DFT results

Crystal & Space group & Functional & Average volume per atom [Å^3/atom] \\
\hline
Lu$_2$Pt$_3$Pd$_3$ & Pmmm, no. 47 & DFT-PBEsol & 16.3 \\